We ran HSE06 + spin-orbit coupling on p-type carriers in Ba2La3Si3O12F in P63/m, no. 176 (remark: The holes are so heavy that they may hop rather than move in bands, which the calculation assumes) and found that its Seebeck coefficient at 300 K (doping 1e+18 per cm³) is 667 μV/K, its Seebeck coefficient at 300 K (doping 1e+19 per cm³) is 469 μV/K, its Seebeck coefficient at 300 K (doping 1e+20 per cm³) is 272 μV/K and its Seebeck coefficient at 300 K (doping 1e+21 per cm³) is 100 μV/K.

When conduction electrons in ZrCuSiAs-type LaZnAsO is calculated with r²SCAN + spin-orbit coupling (remark: The undoped crystal's own electrons and holes change the coefficient by 10 μV/K or more up to 10¹⁸ per cm³ at 900 K, and the second set's often at heavier doping and lower temperature too. Those values hang on the gap, and on giving electrons and holes the same relaxation time. r2SCAN usually makes a gap too narrow. HSE06 gives these bands a gap of 1.21 eV), the Seebeck coefficient at 300 K (doping 1e+18 per cm³) is -352 μV/K, the Seebeck coefficient at 300 K (doping 1e+19 per cm³) is -168 μV/K and the Seebeck coefficient at 300 K (doping 1e+20 per cm³) is -52 μV/K.

We ran r²SCAN + spin-orbit coupling on p-type carriers in Ca4Mg4Fe3H22 in P-43m, no. 215 (remark: The holes are so heavy that they may hop rather than move in bands, which the calculation assumes) and found that its Seebeck coefficient at 300 K (doping 1e+18 per cm³) is 820 μV/K, its Seebeck coefficient at 300 K (doping 1e+19 per cm³) is 622 μV/K, its Seebeck coefficient at 300 K (doping 1e+20 per cm³) is 423 μV/K and its Seebeck coefficient at 300 K (doping 1e+21 per cm³) is 225 μV/K.

When conduction electrons in Li3SbO4 (lithium orthoantimonate) in P2/c, no. 13 is calculated with r²SCAN + spin-orbit coupling, the Seebeck coefficient at 300 K (doping 1e+18 per cm³) is -424 μV/K, the Seebeck coefficient at 300 K (doping 1e+19 per cm³) is -232 μV/K and the Seebeck coefficient at 300 K (doping 1e+20 per cm³) is -80 μV/K.

When holes in Bi3CuS5 in C2/m is calculated with HSE06 + spin-orbit coupling, the Seebeck coefficient at 300 K (doping 1e+18 per cm³) is 444 μV/K, the Seebeck coefficient at 300 K (doping 1e+19 per cm³) is 248 μV/K, the Seebeck coefficient at 300 K (doping 1e+20 per cm³) is 79 μV/K and the Seebeck coefficient at 300 K (doping 1e+21 per cm³) is 52 μV/K.

We ran r²SCAN + spin-orbit coupling on p-type carriers in Ca3MoO6 in P21/c, no. 14 (remark: The holes are so heavy that they may hop rather than move in bands, which the calculation assumes) and found that its Seebeck coefficient at 300 K (doping 1e+18 per cm³) is 779 μV/K, its Seebeck coefficient at 300 K (doping 1e+19 per cm³) is 581 μV/K, its Seebeck coefficient at 300 K (doping 1e+20 per cm³) is 383 μV/K and its Seebeck coefficient at 300 K (doping 1e+21 per cm³) is 191 μV/K.

We ran HSE06 + spin-orbit coupling on holes in Ca4AsPO in I4mm and found that its Seebeck coefficient at 300 K (doping 1e+18 per cm³) is 498 μV/K, its Seebeck coefficient at 300 K (doping 1e+19 per cm³) is 302 μV/K, its Seebeck coefficient at 300 K (doping 1e+20 per cm³) is 133 μV/K and its Seebeck coefficient at 300 K (doping 1e+21 per cm³) is 51 μV/K.

We ran HSE06 + spin-orbit coupling on p-type carriers in stannite Cu2ZnGeTe4 and found that its Seebeck coefficient at 300 K (doping 1e+18 per cm³) is 380 μV/K, its Seebeck coefficient at 300 K (doping 1e+19 per cm³) is 212 μV/K, its Seebeck coefficient at 300 K (doping 1e+20 per cm³) is 80 μV/K and its Seebeck coefficient at 300 K (doping 1e+21 per cm³) is 27 μV/K.

We ran r²SCAN + spin-orbit coupling on holes in SrNbVO6 in P3 and found that its Seebeck coefficient at 300 K (doping 1e+18 per cm³) is 804 μV/K, its Seebeck coefficient at 300 K (doping 1e+19 per cm³) is 605 μV/K, its Seebeck coefficient at 300 K (doping 1e+20 per cm³) is 408 μV/K and its Seebeck coefficient at 300 K (doping 1e+21 per cm³) is 215 μV/K.

We ran r²SCAN + spin-orbit coupling on p-type carriers in Cd3Te2S in P3m1, no. 156 (remark: The undoped crystal's own electrons and holes change the coefficient by 10 μV/K or more up to 10¹⁸ per cm³ at 600 K and up to 10¹⁹ at 900 K, and the second set's often at heavier doping and lower temperature too. Those values, of which some even have their sign reversed, hang on the gap, and on giving electrons and holes the same relaxation time. r2SCAN usually makes a gap too narrow. HSE06 gives these bands a gap of 0.70 eV) and found that its Seebeck coefficient at 300 K (doping 1e+18 per cm³) is 391 μV/K, its Seebeck coefficient at 300 K (doping 1e+19 per cm³) is 205 μV/K, its Seebeck coefficient at 300 K (doping 1e+20 per cm³) is 59 μV/K and its Seebeck coefficient at 300 K (doping 1e+21 per cm³) is 36 μV/K.

When p-type carriers in BaMgSiS4 in P21/m, no. 11 is calculated with r²SCAN + spin-orbit coupling, the Seebeck coefficient at 300 K (doping 1e+18 per cm³) is 611 μV/K, the Seebeck coefficient at 300 K (doping 1e+19 per cm³) is 414 μV/K, the Seebeck coefficient at 300 K (doping 1e+20 per cm³) is 224 μV/K and the Seebeck coefficient at 300 K (doping 1e+21 per cm³) is 62 μV/K.

When electrons in Li4Ba3Sn8 in C2/m is calculated with r²SCAN + spin-orbit coupling (remark: The undoped crystal's own electrons and holes change the coefficient by 10 μV/K or more up to 10²⁰ per cm³ at 300 K, up to 10²¹ at 600 K and up to 10²¹ at 900 K, and the second set's often at heavier doping and lower temperature too. Those values hang on the overlap, and on giving electrons and holes the same relaxation time. r2SCAN can close a real gap. HSE06 gives these bands no gap), the Seebeck coefficient at 300 K (doping 1e+18 per cm³) is -37 μV/K, the Seebeck coefficient at 300 K (doping 1e+19 per cm³) is -37 μV/K, the Seebeck coefficient at 300 K (doping 1e+20 per cm³) is -36 μV/K and the Seebeck coefficient at 300 K (doping 1e+21 per cm³) is -7 μV/K.

We ran r²SCAN + spin-orbit coupling on holes in Zr2NiAs2 in P63/mmc (remark: The undoped crystal's own electrons and holes change the coefficient by 10 μV/K or more up to 10²¹ per cm³ at 300 K, up to 10²¹ at 600 K and up to 10²¹ at 900 K, and the second set's often at heavier doping and lower temperature too. Those values, of which some even have their sign reversed, hang on the overlap, and on giving electrons and holes the same relaxation time. r2SCAN can close a real gap. HSE06 gives these bands no gap) and found that its Seebeck coefficient at 300 K (doping 1e+18 per cm³) is -16 μV/K, its Seebeck coefficient at 300 K (doping 1e+19 per cm³) is -16 μV/K and its Seebeck coefficient at 300 K (doping 1e+20 per cm³) is -15 μV/K.

When p-type carriers in KCd(NO2)3 in R3, no. 146 is calculated with HSE06 + spin-orbit coupling, the Seebeck coefficient at 300 K (doping 1e+18 per cm³) is 716 μV/K, the Seebeck coefficient at 300 K (doping 1e+19 per cm³) is 517 μV/K, the Seebeck coefficient at 300 K (doping 1e+20 per cm³) is 319 μV/K and the Seebeck coefficient at 300 K (doping 1e+21 per cm³) is 122 μV/K.

When conduction electrons in CaAg4F6 in P1, no. 1 is calculated with r²SCAN + spin-orbit coupling (remark: The undoped crystal's own electrons and holes change the coefficient by 10 μV/K or more up to 10¹⁸ per cm³ at 900 K, and the second set's often at heavier doping and lower temperature too. Those values hang on the gap, and on giving electrons and holes the same relaxation time. r2SCAN usually makes a gap too narrow. HSE06 gives these bands a gap of 2.35 eV), the Seebeck coefficient at 300 K (doping 1e+18 per cm³) is -422 μV/K, the Seebeck coefficient at 300 K (doping 1e+19 per cm³) is -230 μV/K and the Seebeck coefficient at 300 K (doping 1e+20 per cm³) is -78 μV/K.

We ran r²SCAN + spin-orbit coupling on conduction electrons in Ag2S3 in Fdd2, no. 43 (remark: The undoped crystal's own electrons and holes change the coefficient by 10 μV/K or more up to 10¹⁸ per cm³ at 900 K, and the second set's often at heavier doping and lower temperature too. Those values hang on the gap, and on giving electrons and holes the same relaxation time. r2SCAN usually makes a gap too narrow. HSE06 gives these bands a gap of 1.71 eV) and found that its Seebeck coefficient at 300 K (doping 1e+18 per cm³) is -521 μV/K, its Seebeck coefficient at 300 K (doping 1e+19 per cm³) is -327 μV/K, its Seebeck coefficient at 300 K (doping 1e+20 per cm³) is -157 μV/K and its Seebeck coefficient at 300 K (doping 1e+21 per cm³) is -61 μV/K.

When holes in Ta2O5 in Pmma is calculated with HSE06 + spin-orbit coupling, the Seebeck coefficient at 300 K (doping 1e+18 per cm³) is 579 μV/K, the Seebeck coefficient at 300 K (doping 1e+19 per cm³) is 382 μV/K, the Seebeck coefficient at 300 K (doping 1e+20 per cm³) is 193 μV/K and the Seebeck coefficient at 300 K (doping 1e+21 per cm³) is 63 μV/K.

When conduction electrons in Mo2TeSe2S in P3m1, no. 156 is calculated with r²SCAN + spin-orbit coupling (remark: The undoped crystal's own electrons and holes change the coefficient by 10 μV/K or more up to 10²⁰ per cm³ at 300 K, up to 10²⁰ at 600 K and up to 10²⁰ at 900 K, and the second set's often at heavier doping and lower temperature too. Those values, of which some even have their sign reversed, hang on the overlap, and on giving electrons and holes the same relaxation time. r2SCAN can close a real gap. HSE06 gives these bands no gap), the Seebeck coefficient at 300 K (doping 1e+18 per cm³) is 24 μV/K and the Seebeck coefficient at 300 K (doping 1e+20 per cm³) is -30 μV/K.

When electrons in MgHfN2 in R-3m is calculated with r²SCAN + spin-orbit coupling, the Seebeck coefficient at 300 K (doping 1e+18 per cm³) is -491 μV/K, the Seebeck coefficient at 300 K (doping 1e+19 per cm³) is -295 μV/K, the Seebeck coefficient at 300 K (doping 1e+20 per cm³) is -122 μV/K and the Seebeck coefficient at 300 K (doping 1e+21 per cm³) is -31 μV/K.

When holes in BiNbO4 in I41/a is calculated with HSE06 + spin-orbit coupling, the Seebeck coefficient at 300 K (doping 1e+18 per cm³) is 663 μV/K, the Seebeck coefficient at 300 K (doping 1e+19 per cm³) is 465 μV/K, the Seebeck coefficient at 300 K (doping 1e+20 per cm³) is 269 μV/K and the Seebeck coefficient at 300 K (doping 1e+21 per cm³) is 91 μV/K.

We ran r²SCAN + spin-orbit coupling on p-type carriers in AgGa(SO4)2 in C2/m, no. 12 (remark: The holes are so heavy that they may hop rather than move in bands, which the calculation assumes) and found that its Seebeck coefficient at 300 K (doping 1e+18 per cm³) is 775 μV/K, its Seebeck coefficient at 300 K (doping 1e+19 per cm³) is 577 μV/K, its Seebeck coefficient at 300 K (doping 1e+20 per cm³) is 379 μV/K and its Seebeck coefficient at 300 K (doping 1e+21 per cm³) is 181 μV/K.

When holes in SrTaSbO6 in P-31c is calculated with r²SCAN + spin-orbit coupling (remark: The holes are so heavy that they may hop rather than move in bands, which the calculation assumes), the Seebeck coefficient at 300 K (doping 1e+18 per cm³) is 774 μV/K, the Seebeck coefficient at 300 K (doping 1e+19 per cm³) is 575 μV/K, the Seebeck coefficient at 300 K (doping 1e+20 per cm³) is 378 μV/K and the Seebeck coefficient at 300 K (doping 1e+21 per cm³) is 189 μV/K.

When conduction electrons in CaBi2O5 in Cmcm, no. 63 is calculated with r²SCAN + spin-orbit coupling (remark: The undoped crystal's own electrons and holes change the coefficient by 10 μV/K or more up to 10²¹ per cm³ at 300 K, up to 10²¹ at 600 K and up to 10²¹ at 900 K, and the second set's often at heavier doping and lower temperature too. Those values hang on the overlap, and on giving electrons and holes the same relaxation time. r2SCAN can close a real gap. HSE06 gives these bands no gap), the Seebeck coefficient at 300 K (doping 1e+18 per cm³) is -3 μV/K, the Seebeck coefficient at 300 K (doping 1e+19 per cm³) is -3 μV/K and the Seebeck coefficient at 300 K (doping 1e+21 per cm³) is -1 μV/K.

When p-type carriers in C6H10CdCl4N2 in P21/c, no. 14 is calculated with r²SCAN + spin-orbit coupling, the Seebeck coefficient at 300 K (doping 1e+18 per cm³) is 546 μV/K, the Seebeck coefficient at 300 K (doping 1e+19 per cm³) is 351 μV/K, the Seebeck coefficient at 300 K (doping 1e+20 per cm³) is 175 μV/K and the Seebeck coefficient at 300 K (doping 1e+21 per cm³) is 76 μV/K.